NbP (space group I41md) was studied in r2SCAN, where its unit cell volume equals 128.9 Å³ and its number of atoms in the cell equals 8.

Sr2Fe2O5 (space group No. 139) was studied in r2SCAN, where its unit cell volume (18 atoms) equals 238.5 Å³.

Ta3Mo2 (space group No. 166) was studied in r2SCAN, where its unit cell volume (hexagonal axes) equals 253.9 Å³ and its number of formula units Z equals 3.

NiBiTe (space group Pmn21) was studied in MACE-MPA-0 (machine-learned potential), where its unit cell volume (6 atoms) equals 142.4 Å³.

K3AgMg2Cl9 (space group No. 12) was studied in r²SCAN+rVV10, where its unit cell volume equals 741.6 Å³ and its number of atoms in the cell equals 30.

WSe2 (space group No. 166) was studied in rVV10, where its unit cell volume (hexagonal axes) equals 189.8 Å³ and its number of formula units Z equals 3.

AgPtAsS2 (space group Cmc21) was studied in r²SCAN+rVV10, where its unit cell volume (20 atoms) equals 382.8 Å³ and its volume per atom equals 19.14 Å³.

ZrSeS (space group P21/m) was studied in r²SCAN+rVV10, where its unit cell volume (Z = 2) equals 146.4 Å³.

NaCuSi3S7 (space group No. 144) was studied in r2SCAN, where its unit cell volume equals 767.5 Å³, its number of formula units Z equals 3 and its volume per atom equals 21.32 Å³.

Within r²SCAN+rVV10, gamma′-WCo3 is found to have a unit cell volume (Z = 1) of 44.92 Å³ and a volume per atom of 11.23 Å³.

K4Nb2S11 (space group No. 29) was studied in HSEsol, where its unit cell volume (68 atoms) equals 1746 Å³ and its volume per atom equals 25.68 Å³.

ordered SnS0.5Se1.5 (space group No. 187) was studied in r²SCAN+D3(BJ), where its unit cell volume (12 atoms) equals 294.2 Å³ and its volume per atom equals 24.52 Å³.

Na2LiAsO4 (space group No. 187) was studied in revPBE, where its unit cell volume equals 103.5 Å³, its number of formula units Z equals 1 and its volume per atom equals 12.94 Å³.

Within r2SCAN, CuCdSi3As5 (space group P1) is found to have a unit cell volume of 218.5 Å³ and a number of atoms in the cell of 10.

Sc6InGa2S3 (space group No. 12) was studied in PBEsol, where its unit cell volume (24 atoms) equals 459.1 Å³.

MgNi2O3 (space group No. 164) was studied in SevenNet-0 (machine-learned potential), where its unit cell volume (6 atoms) equals 56.92 Å³.

NSe2Cl3 (space group No. 14) was studied in r²SCAN+D4, where its unit cell volume equals 609.1 Å³ and its number of atoms in the cell equals 24.

KAg2SbS4 (space group No. 121) was studied in LDA, where its unit cell volume equals 377.6 Å³ and its number of formula units Z equals 2.

Tl2SnF6 (space group No. 225) was studied in r2SCAN, where its unit cell volume (Z = 4) equals 654.1 Å³.

Ag2ZnVTe4 (space group No. 82) was studied in r2SCAN, where its unit cell volume equals 483.1 Å³ and its number of atoms in the cell equals 16.

Within PBEsol, Pd4PtAg4 (space group No. 139) is found to have a unit cell volume of 277.4 Å³ and a number of formula units Z of 2.

Cr3NbV2N6 (space group No. 156) was studied in PBEsol (remark: doubtful), where its unit cell volume (Z = 1) equals 106.0 Å³.

Mn3SnGe2 (space group No. 191) was studied in PBEsol, where its unit cell volume (6 atoms) equals 92.42 Å³.

Ca4Mg3Cu2 (space group No. 12) was studied in r2SCAN, where its unit cell volume (18 atoms) equals 505.8 Å³.

Within r2SCAN, LaIr2Sn2 (space group No. 129) is found to have a unit cell volume of 219.1 Å³ and a number of formula units Z of 2.

Within GFN1-xTB (tight binding), ordered WS0.5Se1.5 (space group No. 31) is found to have a unit cell volume of 219.9 Å³ and a number of atoms in the cell of 12.

Within PET-OMat-S (machine-learned potential), La2Y4LiAg5 (space group I4/mmm) is found to have a unit cell volume (24 atoms) of 614.2 Å³ and a volume per atom of 25.59 Å³.

CuCdInO3 (space group No. 156) was studied in r2SCAN, where its unit cell volume equals 74.03 Å³ and its number of atoms in the cell equals 6.

Within PBEsol, beta-AlCo is found to have a unit cell volume (Z = 1) of 22.49 Å³.

K2Ge2TaNbO10 (space group No. 2) was studied in r2SCAN, where its unit cell volume equals 430.7 Å³ and its number of atoms in the cell equals 32.

LaYPd2In4 (space group No. 38) was studied in r2SCAN, where its unit cell volume equals 367.0 Å³ and its number of formula units Z equals 2.

Within r2SCAN, MgZn2Sb2 (space group No. 164) is found to have a unit cell volume of 117.2 Å³ and a number of formula units Z of 1.